Calculated properties

MACE-MPA-0 (machine-learned potential) gives BeHgS2 [I-42d] a frequency of the lowest Γ-point optical mode (negative values denote imaginary frequencies) of 49.45 1/cm. MACE-MPA-0 (machine-learned potential) gives AuSr$_{2}$N [R-3m] a frequency of the lowest Γ-point optical mode (negative values denote imaginary frequencies) of 64.21 1/cm. GFN1-xTB (tight binding) predicts that SnGe$_{2}$Si$_{5}$ [I-42m] has a frequency of the lowest Γ-point optical mode (negative values denote imaginary frequencies) of 65.11 1/cm. MACE-MPA-0 (machine-learned potential) gives Ni$_{7}$Mn [Fm-3m] (-2.25% biaxial strain in the (001) plane, other dimensions held) a frequency of the lowest Γ-point optical mode (negative values denote imaginary frequencies) of 131.2 1/cm. GGA-PBEsol gives ZnTa [P4/mmm] a frequency of the lowest Γ-point optical mode (negative values denote imaginary frequencies) of 161.9 1/cm, an ab-plane electron-phonon resistivity at 300 K of 8.047 μΩ·cm, a phonon-limited electrical resistivity ρ$_{c}$ at 300 K of 34.17 μΩ·cm, an electron-phonon coupling strength λ of 0.413 and a mean free path of electrons at 300 K of 11.21 nm. MACE-MPA-0 (machine-learned potential) gives ZrHfGeN [P-6m2] a frequency of the lowest Γ-point optical mode (negative values denote imaginary frequencies) of 58.90 1/cm. rigid-ion Morse (force field) gives TiGeO$_{4}$ [I-4m2] (-2.4% biaxial strain in the (110) plane) a frequency of the lowest Γ-point optical mode (negative values denote imaginary frequencies) of 246.0 1/cm. GGA-PBEsol gives CdKPO$_{4}$ [I-4] a frequency of the lowest Γ-point optical mode (negative values denote imaginary frequencies) of 49.85 1/cm, a mean high-frequency relative permittivity of 2.534, a mean long-wavelength refractive index of 1.592 and a birefringence Δn (n$_{e}$ − n$_{o}$) of -0.009. HSE06 hybrid DFT gives TaAlCu4 [F-43m] a frequency of the lowest Γ-point optical mode (negative values denote imaginary frequencies) of 62.31 1/cm. r2SCAN meta-GGA gives Bi2SiO5 [Cmc21] (-1.5% biaxial strain in the (100) plane, other dimensions held) a frequency of the lowest Γ-point optical mode (negative values denote imaginary frequencies) of 58.22 1/cm, a mean high-frequency relative permittivity of 4.610 and a mean long-wavelength refractive index of 2.147. PET-MAD-S 1.6 (machine-learned potential) predicts that Mo$_{2}$W$_{2}$GeSi$_{7}$ [P4mm] has a frequency of the lowest Γ-point optical mode (negative values denote imaginary frequencies) of 85.24 1/cm. HISS predicts that AgPd$_{2}$Lu [P4/mmm] (on the lattice of ScPd2Ag) has a frequency of the lowest Γ-point optical mode (negative values denote imaginary frequencies) of 115.8 1/cm. r2SCAN meta-GGA gives rubidium hydrosulfide [Cmcm] (+2% biaxial strain in the (001) plane) a frequency of the lowest Γ-point optical mode (negative values denote imaginary frequencies) of 46.77 1/cm, a mean high-frequency relative permittivity of 2.655 and a mean long-wavelength refractive index of 1.629. SevenNet-l3i5 (machine-learned potential) predicts that LaYCN2O2 [P3m1] (at 10 GPa) has a frequency of the lowest Γ-point optical mode (negative values denote imaginary frequencies) of 98.07 1/cm. PET-MAD-S 1.6 (machine-learned potential) gives AuPtLaMg [R3m] a frequency of the lowest Γ-point optical mode (negative values denote imaginary frequencies) of 75.00 1/cm. r2SCAN meta-GGA gives FeAsSiO [P4mm] (remark: not the ground state; doubtful: the run may have ended in a false, metastable or unconverged electronic or spin state) a frequency of the lowest Γ-point optical mode (negative values denote imaginary frequencies) of -631.9 1/cm. GGA-PBEsol predicts that In$_{6}$AsP$_{2}$Sb$_{3}$ [C2/m] has a frequency of the lowest Γ-point optical mode (negative values denote imaginary frequencies) of 42.01 1/cm. r2SCAN meta-GGA predicts that hexagonal FeInO$_{3}$ (at 6 GPa) (remark: not the ground state) has a frequency of the lowest Γ-point optical mode (negative values denote imaginary frequencies) of 79.70 1/cm. GGA-PBEsol predicts that Y$_{2}$LuLaO$_{6}$ [Pm] (+0.5% uniaxial strain along [100]) has a frequency of the lowest Γ-point optical mode (negative values denote imaginary frequencies) of 80.66 1/cm, a mean high-frequency relative permittivity of 4.645 and a mean long-wavelength refractive index of 2.155. GGA-PBEsol predicts that Rh$_{3}$Y$_{2}$Si [R-3m] has a frequency of the lowest Γ-point optical mode (negative values denote imaginary frequencies) of 79.65 1/cm, an ab-plane electron-phonon resistivity at 300 K of 36.56 μΩ·cm, a phonon-limited electrical resistivity ρ$_{c}$ at 300 K of 14.51 μΩ·cm, an electron-phonon coupling strength λ of 0.444 and a mean free path of electrons at 300 K of 6.181 nm. GGA-PBEsol gives La$_{2}$LiC$_{3}$O$_{9}$F [P-6m2] a frequency of the lowest Γ-point optical mode (negative values denote imaginary frequencies) of -35.80 1/cm, a mean high-frequency relative permittivity of 3.254, a mean long-wavelength refractive index of 1.804 and a birefringence Δn (n$_{e}$ − n$_{o}$) of -0.188. PET-OMAD-S (machine-learned potential) gives PbSnGe$_{4}$ [Imm2] (+6.75% shear strain between [010] and [100]) a frequency of the lowest Γ-point optical mode (negative values denote imaginary frequencies) of 37.19 1/cm. MACE-MPA-0 (machine-learned potential) predicts that GaZn$_{2}$AgBa [Imm2] (at 2 GPa) has a frequency of the lowest Γ-point optical mode (negative values denote imaginary frequencies) of 45.60 1/cm. GGA-PBEsol gives Al$_{2}$MgTe$_{4}$ [I-4] a frequency of the lowest Γ-point optical mode (negative values denote imaginary frequencies) of 56.31 1/cm, a mean high-frequency relative permittivity of 7.424, a lattice thermal conductivity at 300 K, averaged over x, y and z of 3.360 W m-1 K-1, an in-plane (⊥ c) lattice thermal conductivity at 300 K of 3.018 W m-1 K-1, a c-axis component of the lattice thermal conductivity tensor at 300 K of 4.046 W m-1 K-1 and an average lattice thermal conductivity of the isotopically pure crystal at 300 K of 3.438 W m-1 K-1.